Task: estimate the r²SCAN+U result for AgPbPuO5 (C2/c).
Answer: Pu 6d PDOS per atom integrated over occupied states 1.7, barycentre of the filled part of the Pu 6d band referenced to the valence band edge Ev -4.19 eV, Pu 5f PDOS per atom integrated over occupied states 4.8, barycentre of the filled part of the Pu 5f band referenced to the valence band edge Ev -2.40 eV, O 2p PDOS per atom integrated over occupied states 4.5 and barycentre of the filled part of the O 2p band referenced to the valence band edge Ev -2.95 eV

Task: estimate the r²SCAN with spin–orbit coupling result for electrons in BaSr3Sn2 (Pmc2_1, #26) (remark: The undoped crystal's own electrons and holes change the coefficient by 10 μV/K or more up to 10¹⁸ per cm³ at 600 K and up to 10¹⁹ at 900 K, and the second set's often at heavier doping and lower temperature too. Those values hang on the gap, and on giving electrons and holes the same relaxation time. r2SCAN usually makes a gap too narrow).
Answer: largest ratio of power factor to scattering time at 300 K with a thermopower of at least 100 μV/K in magnitude 2.7 ×10¹⁰ W/(m K² s) and largest ratio of power factor to scattering time at 600 K with a thermopower of at least 100 μV/K in magnitude 11 ×10¹⁰ W/(m K² s)

Q: What does DFT-r2SCAN give for the (001) face of La2Ni4GaSb3 (P-4m2, #115) (top layer Ni, then GaSb and, on the other side, top layer La, then Sb)?
A: The average surface energy is 1.32 J/m2 and the average tensile surface stress (τ11 + τ22)/2 is -0.7 N/m.

Task: estimate the DFT-PBEsol result for SnPbGe6Se6Te2 (Pm).
Answer: formation energy from the elements -0.25 eV atom⁻¹

Task: estimate the r²SCAN+rVV10 result for fcc Cu(100) covered by β-W(100).
Answer: work of interfacial separation 4.77 J/m2, shortest interfacial contact distance 2.48 Å and contact potential across the interface 0.552 eV

Task: estimate the PBEsol+DMFT at 600 K with a fixed double counting, paramagnetic result for L21 Fe2VGe (double counting: fixed, bands: pbesol, kelvin: 600).
Answer: theoretical paramagnetic-phase band gap from dynamical mean-field theory 0.0 eV, DMFT mass enhancement 2.09, linear specific-heat coefficient γ (DMFT, per f.u.) 30.5 mJ/(mol K²), largest screened local moment along one axis from paramagnetic DMFT 0.69 Bohr magnetons and maximum DMFT instantaneous local moment √⟨m_z²⟩ 1.80 Bohr magnetons

Q: What does DFT-r2SCAN give for Mg3LaAl8 (P3m1)?
A: The formation energy from the elements is -0.15 eV atom⁻¹.

Task: estimate the DFT-r2SCAN result for LaMg6In4 (P-6m2).
Answer: formation energy from the elements -0.24 eV atom⁻¹

Task: estimate the DFT-r2SCAN result for the (112) face of zinc silicon arsenide (ZnSiAs2) (P-4m2, #115).
Answer: surface ionisation energy 5.16 eV

Task: estimate the DFT-r2SCAN result for GaHfTe (P4/nmm).
Answer: compression modulus 92 GPa

Task: estimate the DFT-r2SCAN result for MnSb2 (I4/mcm).
Answer: cell volume per atom 22.4 Å³ per atom

Q: What does r²SCAN with spin–orbit coupling give for holes in HgAs2O6 (P-31m, #162)?
A: The absolute Seebeck coefficient S(T = 600 K) at doping level N = 1e+18 cm⁻³ is 802 μV K⁻¹, the absolute Seebeck coefficient S(T = 600 K) at doping level N = 1e+19 cm⁻³ is 604 μV K⁻¹, the absolute Seebeck coefficient S(T = 600 K) at doping level N = 1e+20 cm⁻³ is 405 μV K⁻¹ and the absolute Seebeck coefficient S(T = 600 K) at doping level N = 1e+21 cm⁻³ is 206 μV K⁻¹.

Task: estimate the HSE06 with spin–orbit coupling result for holes in BaTiGe2O7 (C2, #5).
Answer: absolute Seebeck coefficient S(T = 300 K) at doping level N = 1e+18 cm⁻³ 623 μV K⁻¹, absolute Seebeck coefficient S(T = 300 K) at doping level N = 1e+19 cm⁻³ 425 μV K⁻¹, absolute Seebeck coefficient S(T = 300 K) at doping level N = 1e+20 cm⁻³ 237 μV K⁻¹ and absolute Seebeck coefficient S(T = 300 K) at doping level N = 1e+21 cm⁻³ 102 μV K⁻¹

Q: What does DFT-r2SCAN give for Ti3CO (C2/c, #15)?
A: The Fermi-level DOS projected onto Ti 3d orbitals (per eV per Ti atom) is 0.89, the Fermi-level DOS projected onto C 2p orbitals (per eV per C atom) is 0.080 and the Fermi-level DOS projected onto O 2p orbitals (per eV per O atom) is 0.086.

Task: estimate the DFT-r2SCAN result for dihydroxyaluminum sodium carbonate (NaAl(CO3)(OH)2) (Imma, #74).
Answer: spontaneous polarization 0.0 μC/cm²

Q: What does a dielectric-dependent hybrid with spin–orbit coupling give for the junction between KTaO3 and La0.5Y0.5Al0.25Sc0.75O3 (substrate: KTaO3(001))?
A: The band offset VBM(first layer) − VBM(second layer) is -0.0677 eV, the theoretical energy gap of the first layer is 3.77 eV and the theoretical energy gap of the second layer is 6.37 eV.

Q: What does r²SCAN+rVV10 give for CsHgBr3 (Pm-3m)?
A: The real permittivity ε′ at 633 nm is 4.6 and the imaginary part of the relative permittivity at 633 nm is 1.5.

Task: estimate the DFT-r2SCAN result for ScZrNiZn (F-43m, #216).
Answer: CIELAB lightness L* 71, CIELAB a* -4, b* -4 and C* value in CIELAB color space 6

Task: estimate the r²SCAN+D4 result for ScGeTe4 (Cmc2_1, #36).
Answer: formation energy from the elements -0.57 eV atom⁻¹

Q: What does r²SCAN+rVV10 give for the 121Sb Mössbauer spectrum of Y4ZrSb5 (I4/m)?
A: The average isomer shift relative to InSb is 1.50 mm/s.

Q: What does DFT-HSE06 give for KNaAgSbS4 (I-4)?
A: The theoretical energy gap is 2.19 eV.

Task: estimate the HSE06+D3 result for C2ZnN2 (I-42d, #122).
Answer: me* 2.79 m0

Q: What does r²SCAN+rVV10 give for C12H8Br2MnN4 (Pnnm, #58)?
A: The hull distance is 280 meV atom⁻¹, the cohesive energy of the solid is 5.11 eV atom⁻¹ and the volumetric mass density is 1.97 g/cm^3.

Task: estimate the r²SCAN+U result for NiGa2MoO6 (C2/c, #15).
Answer: EFG Vzz (Ni) 0.58 ×10²¹ V/m², EFG asymmetry parameter η at the Ni site 0.81, absolute value of eQV_zz/h at the nickel nucleus 2.26 MHz, position of the highest-frequency peak in the nickel NQR spectrum 1.25 MHz, EFG Vzz (Ga) -4.32 ×10²¹ V/m² and EFG asymmetry parameter η at the Ga site 0.35